Computed values

## In2ICl (space group C2/m)
MACE-MPA-0 (machine-learned potential) results
remark: doubtful: it relaxed to a cell whose proportions differ from the given one's by over 8%
volume of the unit cell: 697.4 Å³
number of formula units Z: 4

## CaSiP (space group Pnma)
LAK results
volume of the unit cell: 280.4 Å³
number of atoms in the cell: 12

## B1 CaO
DFT-LDA results
unit cell volume: 105.2 Å³
number of formula units Z: 4

## Fe2Mn (space group I4/mmm)
PET-OMat-S (machine-learned potential) results
cell volume V (Z = 2): 66.68 Å³

## Ti4HfN5 (space group Immm)
GGA-PBEsol results
conventional cell volume: 195.4 Å³
number of formula units Z: 2

## Al (space group Im-3m)
r²SCAN+rVV10 results
volume of the unit cell: 32.32 Å³
number of atoms in the cell: 2

## SnPtNi4 (space group P6/mmm)
r²SCAN results
unit cell volume (6 atoms): 77.34 Å³

## CaGa2P2 (space group P63/mmc)
GGA-PBE results
conventional cell volume: 214.4 Å³
number of formula units Z: 2
volume per atom: 21.44 Å³

## WTa2H2 (space group I4/mmm)
r²SCAN results
cell volume V: 115.0 Å³
number of formula units Z: 2

## RuCoNiSi6 (space group I4mm)
GGA-PBE results
volume of the conventional unit cell (Z = 2): 247.2 Å³

## GaTb3Te2 (space group Immm)
r²SCAN+rVV10 results
volume of the unit cell: 336.0 Å³
number of atoms in the cell: 12
volume per atom: 28.00 Å³

## Mo (space group Im-3m)
spline MEAM (force field) results
unit cell volume: 31.78 Å³
number of atoms in the cell: 2

## ZnCuNiHf (space group F-43m)
r²SCAN results
unit cell volume: 223.5 Å³
number of atoms in the cell: 16

## Ag2SrSiS4 (space group I222)
r²SCAN results
unit cell volume: 352.0 Å³
number of formula units Z: 2

## BeZnS2 (space group Pmc21)
r²SCAN+rVV10 results
unit cell volume: 133.8 Å³
number of formula units Z: 2
volume per atom: 16.73 Å³

## Al2Eu3Si3O12 (space group Ia-3d)
r²SCAN results
unit cell volume: 1790 Å³
number of atoms in the cell: 160
volume per atom: 11.19 Å³

## MoSSe (space group P-6m2)
optB88-vdW results
unit-cell volume: 120.0 Å³
number of atoms in the cell: 6
volume per atom: 19.99 Å³

## Nb2CaO6 (space group Pbcn)
rVV10 results
volume of the unit cell: 465.1 Å³
number of formula units Z: 4
volume per atom: 12.92 Å³

## ZnCd2Hg3Te6 (space group P3m1)
GGA-PBEsol results
unit cell volume (Z = 1): 399.3 Å³

## HgCd2Mg3Te6 (space group Cm)
r²SCAN results
volume of the unit cell (24 atoms): 829.3 Å³

## CuCaCsBr4 (space group P21/m)
r²SCAN+rVV10 results
unit-cell volume (14 atoms): 431.9 Å³

## Pd3KCs2F12 (space group C2)
r²SCAN results
volume of the conventional unit cell (36 atoms): 626.4 Å³
volume per atom: 17.40 Å³

## AlGaNAs (space group Pmc21)
GGA-PBE results
cell volume: 131.3 Å³
number of atoms in the cell: 8

## cubic Rb2S
r²SCAN results
cell volume V (Z = 4): 469.7 Å³